Calculated properties

When tetragonal CaZr2Pd3 (P4/mmm, tetragonal) is calculated with DFT (r2SCAN), the volume-specific absorption cross-section σ_abs/V of a small sphere in H₂O (400–700 nm) is 24 μm²/μm³ and the volume-specific absorption cross-section σ_abs/V of a small sphere in H₂O (700–1350 nm) is 7.3 μm²/μm³. When hexagonal LaCu2Zn (P63/mmc, hexagonal) is calculated with DFT (r2SCAN), the volume-specific absorption cross-section σ_abs/V of a small sphere in H₂O (400–700 nm) is 25 μm²/μm³ and the volume-specific absorption cross-section σ_abs/V of a small sphere in H₂O (700–1350 nm) is 5.3 μm²/μm³. When MgAuGa3 (P21/m) is calculated with DFT (r2SCAN), the volume-specific absorption cross-section σ_abs/V of a small sphere in H₂O (400–700 nm) is 7.0 μm²/μm³ and the volume-specific absorption cross-section σ_abs/V of a small sphere in H₂O (700–1350 nm) is 2.3 μm²/μm³. We ran DFT (r2SCAN) on cubic Ce3Tl (Pm-3m, cubic) and found that its volume-specific absorption cross-section σ_abs/V of a small sphere in H₂O (400–700 nm) is 17 μm²/μm³ and its volume-specific absorption cross-section σ_abs/V of a small sphere in H₂O (700–1350 nm) is 3.8 μm²/μm³.